Q: What does r2SCAN+U give for Al1 Co1 Mn1 O4 in P4122?
A: The heat capacity Cv at 50 K is 9.1 J/(mol K), the heat capacity Cv at 100 K is 38.5 J/(mol K), the heat capacity Cv at 200 K is 93.8 J/(mol K), the heat capacity Cv at 298 K is 126.7 J/(mol K), the heat capacity Cv at 600 K is 159.6 J/(mol K) and the heat capacity Cv at 1000 K is 168.7 J/(mol K).

Q: What does r2SCAN meta-GGA give for YMoN3 in Cmcm?
A: The heat capacity Cv at 50 K is 12.5 J/(mol K), the heat capacity Cv at 100 K is 37.5 J/(mol K), the heat capacity Cv at 200 K is 72.0 J/(mol K), the heat capacity Cv at 298 K is 91.5 J/(mol K), the heat capacity Cv at 600 K is 113.5 J/(mol K) and the heat capacity Cv at 1000 K is 120.5 J/(mol K).

Task: estimate the r2SCAN meta-GGA result for Sc3SiSe2 in C2/c.
Answer: heat capacity Cv at 50 K 30.0 J/(mol K), heat capacity Cv at 100 K 82.8 J/(mol K), heat capacity Cv at 200 K 125.4 J/(mol K), heat capacity Cv at 298 K 138.0 J/(mol K), heat capacity Cv at 600 K 146.4 J/(mol K) and heat capacity Cv at 1000 K 148.8 J/(mol K)

Task: estimate the r2SCAN meta-GGA result for Cu1 Lu2 O14 S2 Te2 in P-1.
Answer: heat capacity Cv at 50 K 84 J/(mol K), heat capacity Cv at 100 K 181 J/(mol K), heat capacity Cv at 200 K 298 J/(mol K), heat capacity Cv at 298 K 370 J/(mol K), heat capacity Cv at 600 K 464 J/(mol K) and heat capacity Cv at 1000 K 500 J/(mol K)

Task: estimate the r2SCAN meta-GGA result for Al2 Ca1 O4 in P63.
Answer: heat capacity Cv at 50 K 14.7 J/(mol K), heat capacity Cv at 100 K 44.8 J/(mol K), heat capacity Cv at 200 K 90.3 J/(mol K), heat capacity Cv at 298 K 119.7 J/(mol K), heat capacity Cv at 600 K 155.4 J/(mol K) and heat capacity Cv at 1000 K 167.3 J/(mol K)
Experimentally, Al2 Ca1 O4 (P21/c) has a heat capacity of 120.6 J/(mol K) (298 K).

Q: What does r2SCAN+rVV10 give for Mo1 S1 Se1 in P-6m2?
A: The heat capacity Cv at 50 K is 10.5 J/(mol K), the heat capacity Cv at 100 K is 31.5 J/(mol K), the heat capacity Cv at 200 K is 56.7 J/(mol K), the heat capacity Cv at 298 K is 65.7 J/(mol K), the heat capacity Cv at 600 K is 72.3 J/(mol K) and the heat capacity Cv at 1000 K is 73.8 J/(mol K).

Q: What does r2SCAN+rVV10 give for As2 Au3 Na2 Rb1 in R-3m?
A: The heat capacity Cv at 50 K is 104.8 J/(mol K), the heat capacity Cv at 100 K is 160.8 J/(mol K), the heat capacity Cv at 200 K is 188.0 J/(mol K), the heat capacity Cv at 298 K is 194.4 J/(mol K), the heat capacity Cv at 600 K is 198.4 J/(mol K) and the heat capacity Cv at 1000 K is 199.2 J/(mol K).

Task: estimate the r2SCAN+rVV10 result for C12H12CdCl2N2O2 in P-1.
Answer: heat capacity Cv at 50 K 71 J/(mol K), heat capacity Cv at 100 K 146 J/(mol K), heat capacity Cv at 200 K 226 J/(mol K), heat capacity Cv at 298 K 298 J/(mol K), heat capacity Cv at 600 K 487 J/(mol K) and heat capacity Cv at 1000 K 611 J/(mol K)

Task: estimate the r2SCAN+rVV10 result for Ga4 Ge1 Sb2 Te1 in I-42m.
Answer: heat capacity Cv at 50 K 72.0 J/(mol K), heat capacity Cv at 100 K 135.2 J/(mol K), heat capacity Cv at 200 K 178.4 J/(mol K), heat capacity Cv at 298 K 189.6 J/(mol K), heat capacity Cv at 600 K 196.8 J/(mol K) and heat capacity Cv at 1000 K 198.4 J/(mol K)

Q: What does r2SCAN meta-GGA give for Cu1 O8 S2 Zn1 in P21/c?
A: The heat capacity Cv at 50 K is 35 J/(mol K), the heat capacity Cv at 100 K is 89 J/(mol K), the heat capacity Cv at 200 K is 155 J/(mol K), the heat capacity Cv at 298 K is 196 J/(mol K), the heat capacity Cv at 600 K is 257 J/(mol K) and the heat capacity Cv at 1000 K is 282 J/(mol K).

Task: estimate the r2SCAN meta-GGA result for As2 O6 Pd1 in P-31m.
Answer: heat capacity Cv at 50 K 16.2 J/(mol K), heat capacity Cv at 100 K 51.3 J/(mol K), heat capacity Cv at 200 K 114.3 J/(mol K), heat capacity Cv at 298 K 154.8 J/(mol K), heat capacity Cv at 600 K 202.5 J/(mol K) and heat capacity Cv at 1000 K 216.0 J/(mol K)

Task: estimate the r2SCAN+rVV10 result for Au1 In1 Se2 in I-42m.
Answer: heat capacity Cv at 50 K 46.8 J/(mol K), heat capacity Cv at 100 K 74.4 J/(mol K), heat capacity Cv at 200 K 91.6 J/(mol K), heat capacity Cv at 298 K 96.0 J/(mol K), heat capacity Cv at 600 K 98.8 J/(mol K) and heat capacity Cv at 1000 K 99.6 J/(mol K)

Task: estimate the r2SCAN+rVV10 result for Cd2 S1 Se1 in P3m1.
Answer: heat capacity Cv at 50 K 39.6 J/(mol K), heat capacity Cv at 100 K 67.6 J/(mol K), heat capacity Cv at 200 K 88.8 J/(mol K), heat capacity Cv at 298 K 94.4 J/(mol K), heat capacity Cv at 600 K 98.4 J/(mol K) and heat capacity Cv at 1000 K 99.2 J/(mol K)

Q: What does r2SCAN meta-GGA give for Al5 Co6 Mn1 in Cmmm?
A: The heat capacity Cv at 50 K is 23 J/(mol K), the heat capacity Cv at 100 K is 109 J/(mol K), the heat capacity Cv at 200 K is 220 J/(mol K), the heat capacity Cv at 298 K is 258 J/(mol K), the heat capacity Cv at 600 K is 288 J/(mol K) and the heat capacity Cv at 1000 K is 295 J/(mol K).

Task: estimate the r2SCAN+U result for Cu3 F6 Ni1 in P-1.
Answer: heat capacity Cv at 50 K 61 J/(mol K), heat capacity Cv at 100 K 122 J/(mol K), heat capacity Cv at 200 K 190 J/(mol K), heat capacity Cv at 298 K 218 J/(mol K), heat capacity Cv at 600 K 241 J/(mol K) and heat capacity Cv at 1000 K 246 J/(mol K)

Q: What does r2SCAN meta-GGA give for Au2 Ga1 In1 O6 in C2/c?
A: The heat capacity Cv at 50 K is 38 J/(mol K), the heat capacity Cv at 100 K is 90 J/(mol K), the heat capacity Cv at 200 K is 155 J/(mol K), the heat capacity Cv at 298 K is 191 J/(mol K), the heat capacity Cv at 600 K is 231 J/(mol K) and the heat capacity Cv at 1000 K is 242 J/(mol K).